- rock-salt HoSe (Fm-3m): r²SCAN bare plasma frequency ω$_{pl}$ 6.79 eV, square root of the mean-square Fermi velocity 9.31 ×10⁵ m/s, ρ·λ 10.5 ×10⁻¹⁶ Ω m²
- LaCu$_2$Sb$_2$ (Cmcm): r²SCAN EFG V$_{zz}$ (La) 0.81 ×10²¹ V/m², EFG asymmetry parameter η at the La site 0.48, absolute value of the nuclear quadrupole coupling constant of lanthanum 4.05 MHz, highest ν$_{NQR}$(La) 0.848 MHz
- CsLuP2O7 (P21/c): r²SCAN + SOC hole-band spin splitting 0.00 meV, coefficient α of the SOC-induced valence-band spin splitting 0.00 eV Å, spin splitting Δ$_{CB}$ 0.00 meV, conduction-band spin-splitting coefficient α 0.00 eV Å
- InAlSe$_2$ (I4/mcm), holes: HSE06 + SOC Seebeck coefficient (1e+18 cm⁻³ doping, 600 K) 1 μV/K, Seebeck coefficient (1e+19 cm⁻³ doping, 600 K) 2 μV/K, Seebeck coefficient (1e+20 cm⁻³ doping, 600 K) 16 μV/K, Seebeck coefficient (1e+21 cm⁻³ doping, 600 K) 58 μV/K
- ZnInGaGeAs$_4$ (I$\bar{4}$), carriers: holes: HSE06 HSE06 hole effective mass along the lightest direction 0.38 m_0, HSE06 hole effective mass along the heaviest direction 0.41 m_0, assured hole density-of-states effective mass (HSE06) 0.48 m_0, p-type Fermi surface complexity factor calculated with the HSE06 hybrid functional 1.3, assured N$_v$*K* for holes (HSE06) 1.3, HSE06 minimum direct VB1–VB2 splitting near the VBM 0.03 eV
- AuGa2Se4 (P-42m): r²SCAN+rVV10 number of electrons in occupied 5d states per Au atom 9.6, DOS-weighted average of E − E$_F$ over occupied Au 5d states -3.56 eV, number of electrons in occupied 4s states per Ga atom 1.0, DOS-weighted average of E − E$_F$ over occupied Ga 4s states -7.46 eV, number of electrons in occupied 4p states per Ga atom 1.7, number of electrons in occupied 4p states per Se atom 4.4
- NbRuTe (R$\bar{3}$m): r²SCAN+rVV10 average Bader charge of Ru -0.87 e, average Bader charge of Nb 1.26 e, average Bader charge of Te -0.39 e
- CuAu$_5$Ga$_2$ (I4/mmm): GGA-PBEsol calculated VBM–CBM gap 0.00 eV
- Y$_2$Rh$_3$In (P$\bar{3}$m1): r²SCAN resistivity × MFP, worst axis 29.2 ×10⁻¹⁶ Ω m²
- NaGeOsO$_5$ (C2/c): r²SCAN valence-band separation E$_{v1}$ − E$_{v2}$ within the VBM spin channel 0.00 eV
- Ba3CuNb2O9 (C2/m): r²SCAN CBM effective mass 3.60 m_0
- Sr$_2$Ca$_2$P$_2$O (I4/mmm): r²SCAN mass-specific isochoric heat capacity at 298 K 0.479 J/(g K)
- C6O2F4 (P21/c): HSE06 calculated VBM–CBM gap 2.78 eV
- Fd-3m ZnGa2O4(100) on P-421m BaTe3(001): r²SCAN+rVV10 with HSE06 band edges valence band offset of ZnGa$_2$O$_4$ with respect to BaTe$_3$ -3.50 eV, conduction band offset of ZnGa$_2$O$_4$ with respect to BaTe$_3$ -0.46 eV
- Li$_2$NbVS$_4$ (P$\bar{6}$m2): r²SCAN lowest zone-center optical phonon frequency (negative if imaginary) 65.40 1/cm
- HoErTaB$_6$ (P6mm), (10$\bar{1}$2)-oriented surface: r²SCAN+rVV10 surface energy per unit area 2.97 J m⁻²
- Sr$_2$RhAg$_3$Sn$_4$ (P$\bar{4}$m2): r²SCAN number of electrons in occupied 5p states per Sn atom 3.2, DOS-weighted average of E − E$_F$ over occupied Sn 5p states -2.67 eV
- CsCu$_4$S$_3$ (P4/mmm): r²SCAN ρ(300 K) 100.0 μΩ cm
- NaOCN (R3m): r²SCAN E$_{hull}$ 79 meV per atom, atomisation energy per atom 5.12 eV per atom, ρ 1.94 g cm⁻³; vs experiment: density = 1.937 g/cm³ (F5_1 type)
- Ti$_4$CoCu$_3$ (I4mm): EAM (force field) Hill-averaged shear modulus G$_H$ 31.72 GPa, isotropic Young's modulus in the Voigt–Reuss–Hill (VRH) scheme 86.97 GPa, elastic modulus C$_{11}$ 196.5 GPa, elastic modulus C$_{12}$ 31.15 GPa, elastic modulus C$_{13}$ 105.3 GPa, elastic modulus C$_{33}$ 137.6 GPa
- Ba$_2$CaWO$_6$ (Fm$\bar{3}$m): r²SCAN shifted to the HSE06 gap optical absorption edge at 10 μm⁻¹ (direct transitions only) 4.85 eV, direct optical absorption coefficient α at λ = 589 nm 0.00 per μm, ideal solar cell efficiency for a 0.5 μm thick absorber with direct absorption only 0.0 %
- Sc2AlGaN4 (C2/m), +2.4% biaxial strain in the (001) plane, other dimensions held: r²SCAN elastic strain energy 18.51 meV per atom, direction-averaged in-plane stress σ$_{ip}$ (positive for tension) 11.50 GPa
- LaPdAuSn$_2$ (I$\bar{4}$m2): r²SCAN g(E$_F$) 0.38 per eV per atom
- NbPtS2TeSe (P1): rev-vdW-DF2 density of states within about 0.4 eV of the Fermi energy 0.531 states/eV per atom, E − E(P1 order, 80% unlike pairs) 19.76 meV per atom
- Cs$_2$Rb$_2$Ag$_2$PAs (Pm): r²SCAN hole conductivity effective mass (directional harmonic mean) 1.610 m_0
- Lu$_4$ZrAg$_5$ (P4/mmm): r²SCAN density of states within about 0.2 eV of the Fermi energy 0.756 states/eV per atom
- Cs2RuBr6 (I4/mmm): r²SCAN+rVV10 E$_{hull}$ 0.0 meV per atom, atomisation energy per atom 3.12 eV per atom, ρ 4.75 g cm⁻³
- AgFeCr$_2$O$_8$ (P$\bar{3}$m1): r²SCAN+U shifted to the HSE06 gap refractive index n (λ → ∞) 2.30, clamped-ion dielectric permittivity ε(∞) 5.31, index of refraction n for 589 nm light 2.53, long-wavelength refractive-index anisotropy 0.050, birefringence at a wavelength of 589 nm 0.128, optical absorption edge at 1 μm⁻¹ (direct transitions only) 2.36 eV
- Ge$_8$SiC$_7$ (P3m1): rev-vdW-DF2 atomic volume 13.8 Å³/atom
- CaThB$_8$ (Cmmm): r²SCAN absolute value of the nuclear quadrupole coupling constant of thorium 1452 MHz, highest ν$_{NQR}$(Th) 426 MHz
- ZnBe$_3$Se$_4$ (P3m1), carriers: holes: full matrix elements in PBEsol, on HSE06's bands μ$_h$ from full matrix elements 98 cm²/Vs
- stannite Cu2ZnGeS4 (I-42m): AMSET without the carriers' screening of phonons (r²SCAN's bands fitted to HSE06's, with spin-orbit coupling) hole mobility at 900 K (AMSET) 11 cm²/Vs, (S²σ)_max for hole doping (AMSET, T = 900 K) 27.3 μW/(cm K²), Seebeck coefficient calculated with AMSET at 900 K and a hole concentration of 10¹⁹ cm⁻³ 532 μV/K, figure of merit zT at 900 K and optimal hole doping, using an assumed value of κ$_l$ 1.18, second-best-axis μ$_p$ at 900 K computed with AMSET 11 cm²/Vs, Fröhlich scattering rate for holes in the pristine material at 900 K 152.8 per ps